crystal & space group & method & result \\
\hline
BaAuGe & P6̄m2, no. 187 & DFT (r2SCAN) & unit cell volume (3 atoms) 84.65 Å³ \\
Li₇Cu & Cmmm, no. 65 & DFT-PBEsol & unit cell volume (Z = 2) 281.1 Å³ \\